Calculated properties

compound & space group & method & unit cell volume (16 atoms) [Å³] \\
\hline
Sn8S7Se & P2/m & DFT (PBEsol) & 383.6 \\